Calculated properties

formula; space group; method; result
Ca2P; R-3m, No. 166; r2SCAN+rVV10; volume of the unit cell (hexagonal axes, 9 atoms) 311.3 Å³
InGaN2; R-3m, No. 166; MACE-MPA-0 (machine-learned potential); "volume of the unit cell (hexagonal axes) 135.6 Å³; number of atoms in the cell 12"